B3LYP gives Ge2As2Te5 (P-3m1) (+1% uniaxial strain along [0001]) a calculated minimum vertical band gap of 1.131 eV.

optB88-vdW gives Tl2CdZnF6 (Fm-3m, #225) a calculated minimum vertical band gap of 4.105 eV.

HISS gives PbSiP2 (I-42d) a calculated minimum vertical band gap of 0.937 eV.

HSE predicts that MgZnPbSnS4 (P2/m, #10) (uniaxially strained by +2.4% along [010], zero transverse strain) has a calculated minimum vertical band gap of 0.732 eV.

HSE predicts that Sr2SeTe (R3m) has a calculated minimum vertical band gap of 3.058 eV.

HSE06+D3 gives Sb2Se2Te (R-3m) (at 1 GPa) a calculated minimum vertical band gap of 0.703 eV.

HSE gives an ultrathin sheet of WMoO6 a calculated minimum vertical band gap of 3.509 eV.

M08-HX gives MgS (Pmmn, #59) a calculated minimum vertical band gap of 6.228 eV.

rVV10 predicts that HfTeSe4 (P2/m, #10) has a calculated minimum vertical band gap of 0.670 eV.

GGA-PBEsol predicts that Cd3Mg3S2Se4 (P3m1, #156) (uniaxially strained by -3% along [11-20], zero transverse strain) has a calculated minimum vertical band gap of 1.158 eV.

GGA-PBEsol predicts that Ba2MgSeO6 (Fm-3m, #225) has a calculated minimum vertical band gap of 0.918 eV.

HSE predicts that Be2Mg2Se3Te (R3m) (+2% uniaxial strain along [1-100]) has a calculated minimum vertical band gap of 1.953 eV.

LMBJ gives B2CTe (I-42d) a calculated minimum vertical band gap of 1.007 eV.

r2SCAN+D4 predicts that CdBeSSe (Pmn21) (+0.8% biaxial strain in the (001) plane) has a calculated minimum vertical band gap of 2.464 eV.

GW (G₀W₀@r2SCAN) predicts that LiCuAl2Te4 (I-4) has a calculated minimum vertical band gap of 2.601 eV.

HSE gives Hg2MgSTe2 (I-4m2, #119) (under biaxial strain of -1% in the (110) plane) a calculated minimum vertical band gap of 0.976 eV, a strain energy per atom of 0.866 meV per atom and a mean in-plane stress σ∥ (positive = tensile) of -0.431 GPa.

Measurements on unstrained CuInS2 (chalcopyrite, I-42d) find a band gap of 1.53 eV. SCAN gives CuAu-ordered CuInS2 (under biaxial strain of +2% in the (100) plane) (remark: doubtful: the gap is so narrow that the bands may be crossed or inverted) a calculated minimum vertical band gap of 0.117 eV.

HSE gives Cu2ZnCdGa2S6 (P1, #1) (under biaxial strain of -2.4% in the (001) plane) a calculated minimum vertical band gap of 1.675 eV, an orientationally averaged effective hole mass (harmonic average) of 0.522 mₑ, a strain energy per atom of 10.99 meV per atom and a mean in-plane stress σ∥ (positive = tensile) of -3.727 GPa.

HSE06+D3 gives OsO4 (I-42m, #121) (at a pressure of 1 GPa) a calculated minimum vertical band gap of 4.730 eV.

GW (G₀W₀@r2SCAN) predicts that MgCN2 (R-3m, #166) ([11-20]–[1-100] shear strain: +1.5%) has a calculated minimum vertical band gap of 6.851 eV.

MGGAC predicts that Ga3AlN3P (Pm, #6) has a calculated minimum vertical band gap of 0.691 eV.

HSE predicts that Li4Zr2Se3S3 (Cm, #8) has a calculated minimum vertical band gap of 1.830 eV.

vdW-DF-cx predicts that InOF (P2_1/c, #14) (at the lattice parameters of ScOF) has a calculated minimum vertical band gap of 1.258 eV.

In experiments on ZnS (4H, P63mc) at ambient pressure, the band gap is 3.85 eV. HSE predicts that 4H-ZnS (P6_3mc, #186) (at a pressure of 2.5 GPa) has a calculated minimum vertical band gap of 3.485 eV.